CsZnGaF6 (space group #74)
functional: r2SCAN0
cell volume: 541.4 Å³
number of atoms in the cell: 36

BaCa2PSb (space group #99)
functional: PET-MAD-S 1.6 (machine-learned potential)
unit cell volume: 189.7 Å³
number of atoms in the cell: 5